WC gives HgTe (F-43m) a unit cell volume (8 atoms) of 278.7 Å³.

r2SCAN predicts that tetragonal ordered Hf0.75Zr0.25Fe (P4/mmm) has a unit cell volume of 122.9 Å³, a number of atoms in the cell of 8 and a volume per atom of 15.36 Å³.

r2SCAN predicts that cubic LiTa3N4 (Pm-3m) has a unit cell volume of 80.40 Å³ and a number of formula units Z of 1.

HSE06 gives monoclinic In2Ga3Ge (Pm) a unit cell volume of 128.6 Å³ and a number of atoms in the cell of 6.

revPBE gives NbIr3 (Pm-3m) a unit cell volume of 60.68 Å³, a number of atoms in the cell of 4 and a volume per atom of 15.17 Å³.

r2SCAN predicts that monoclinic Ba3Ga4Al2 (C2/m) has a unit cell volume of 508.9 Å³, a number of formula units Z of 2 and a volume per atom of 28.27 Å³.

PBEsol predicts that tetragonal MoSn5 (I4/mcm) has a unit cell volume of 558.0 Å³ and a number of atoms in the cell of 24.

r2SCAN gives orthorhombic ordered Hf0.75Ti0.25C (Pmmm) a unit cell volume of 95.41 Å³ and a number of atoms in the cell of 8.